Simulation summary

Compound; Space group; Theory; States at Fermi level with spin-orbit coupling [per eV per atom]
tetragonal Au₃Pd₄Nb; I4/mmm; r2SCAN; 0.48